Simulation summary

At the HSE06 level, CuGa2S4 in I-4 shows a formation energy of -0.55 eV per atom. According to r2SCAN, Tl2Cu2HfS4 in C2/m has a field gradient Vzz (Tl) of -5.78 ×10²¹ V/m², a field gradient's asymmetry (Tl) of 0.07, a field gradient Vzz (Cu) of 1.07 ×10²¹ V/m², a field gradient's asymmetry (Cu) of 0.66, a quadrupole coupling size (Cu) of 5.67 MHz and a highest NQR line (Cu) of 3.03 MHz. At the r2SCAN level, Sr2ZnSiS5 in P4/nmm shows a density of 2.97 g/cm³, an energy above competing phases of 224 meV/atom and a cohesive energy of 4.13 eV/atom. According to r2SCAN+rVV10, TlAgHfSe3 in P21/m has a field gradient Vzz (Tl) of -4.73 ×10²¹ V/m², a field gradient's asymmetry (Tl) of 0.72, a field gradient Vzz (Ag) of -1.59 ×10²¹ V/m², a field gradient's asymmetry (Ag) of 0.70, a field gradient Vzz (Hf) of -9.33 ×10²¹ V/m² and a field gradient's asymmetry (Hf) of 0.65.